Computed values

## Mg4NiRh6As6 [I-4m2]
r²SCAN results
unit cell volume: 521.9 Å³
number of atoms in the cell: 34

## VZr2TaSi4 [Pmm2]
PBEsol results
unit cell volume (8 atoms): 127.5 Å³

## Y2FeAl4Ga2 [I4/mmm]
r²SCAN results
remark: doubtful
unit cell volume (18 atoms): 329.1 Å³

## triclinic La₄O₁₈PtSi₅ [P1, no. 1]
r²SCAN results
unit cell volume: 394.5 Å³
number of atoms in the cell: 28

## orthorhombic Al₃As₂P [Imm2, no. 44]
revPBE+D3(BJ) results
unit cell volume (Z = 2): 256.5 Å³

## cubic MgH₂ (magnesium hydride) [Pa3̄, no. 205]
r²SCAN results
unit cell volume (Z = 4): 109.7 Å³

## rhombohedral CsIO₃ (cesium iodate) [R3m, no. 160]
PET-OMAD-S (machine-learned potential) results
unit cell volume (hexagonal axes, 15 atoms): 292.9 Å³

## tetragonal lanthanum copper oxide (LaCuO) [P4/nmm, no. 129]
HISS results
unit cell volume: 122.4 Å³
number of atoms in the cell: 6
volume per atom: 20.39 Å³